Computed values

DFT (r2SCAN) gives TaInTl$_{2}$S$_{5}$ [I4/mmm, no. 139] a volume of the conventional unit cell (36 atoms) of 1060 Å³.
AM05 gives L12-ordered PtFe$_{3}$ a volume of the conventional unit cell of 47.56 Å³ and a number of atoms in the cell of 4.
DFT-PBEsol predicts that Hg3ZnSeSTe2 [Cm] has a volume of the conventional unit cell (16 atoms) of 461.2 Å³.
PET-OMat-S (machine-learned potential) predicts that Al$_{2}$In$_{2}$PSb$_{3}$ [P$\bar{4}$m2, no. 115] has a volume of the conventional unit cell (8 atoms) of 245.7 Å³.
DFT (r2SCAN) gives CaO$_{2}$ (calcium dioxide) [Pa$\bar{3}$, no. 205] a volume of the conventional unit cell (Z = 4) of 158.5 Å³.
DFT-PBEsol predicts that RhAlH$_{6}$ [R$\bar{3}$m, no. 166] has a volume of the conventional unit cell (hexagonal axes, Z = 3) of 157.2 Å³.
DFT (r2SCAN) predicts that In3Ga2N2As3 [Cm] has a volume of the conventional unit cell (20 atoms) of 407.3 Å³ and a volume per atom of 20.36 Å³.
PBE+U predicts that NiY$_{2}$Eu [Pnma, no. 62] has a volume of the conventional unit cell of 452.3 Å³ and a number of formula units Z of 4.